Calculated properties

Q: What does G0W0 from r2SCAN give for Ga4Pt (Im-3m)?
A: The lifetime of electrons at 2 eV by G0W0 is 5.3 fs, the inelastic mean free path of electrons at 2 eV by G0W0 is 5.5 nm and the inelastic mean free path of electrons at 5 eV by G0W0 is 2.1 nm.

Q: What does G0W0 from r2SCAN give for B3CoV (Cmcm)?
A: The lifetime of electrons at 2 eV by G0W0 is 4.8 fs, the inelastic mean free path of electrons at 2 eV by G0W0 is 1.3 nm, the inelastic mean free path of electrons at 5 eV by G0W0 is 0.7 nm, the lifetime of holes at 2 eV by G0W0 is 4.5 fs and the inelastic mean free path of holes at 2 eV by G0W0 is 1.2 nm.

Task: estimate the G0W0 from r2SCAN result for Cu3GaSe4 (Pmn21) (start: r²SCAN).
Answer: lifetime of electrons at 2 eV by G0W0 23.8 fs, inelastic mean free path of electrons at 2 eV by G0W0 5.0 nm, lifetime of holes at 2 eV by G0W0 1.4 fs, inelastic mean free path of holes at 2 eV by G0W0 0.1 nm and inelastic mean free path of electrons at 5 eV by G0W0 1.1 nm

Task: estimate the G0W0 from r2SCAN result for NbSe3 (P21/m).
Answer: lifetime of electrons at 2 eV by G0W0 5.2 fs, inelastic mean free path of electrons at 2 eV by G0W0 0.8 nm, lifetime of holes at 2 eV by G0W0 9.3 fs and inelastic mean free path of holes at 2 eV by G0W0 2.2 nm